Simulation summary

Co7 Cu1 (space group Fm-3m, No. 225) by r2SCAN+rVV10 => V/N 10.8 Å³/atom
Hf2 N1 (space group Pnnm, No. 58), (121) slab by DFT-r2SCAN => work function 3.31 eV
a-O0.6La0.4, La-site Ir by DFT-HSE06 (remark: this method missed its lab check; a learned potential made the glass; only 2 of 4 sites gave a value) => trap level σ over sites (vertical transition 0 → -1, energies from Ev) 0.25 eV
Ba3V2O8 (space group R-3m), Hf substituting for V, 1 in 4 by GW (G0W0 from r2SCAN) => calculated largest Eg near the Fermi energy 4.075 eV, calculated energy of the lowest unoccupied state relative to the highest occupied state 1.852 eV [expt.: undoped Ba3V2O8 (rhombohedral, R-3m): optical gap 4.0 eV (fundamental absorption boundary, optical absorption)]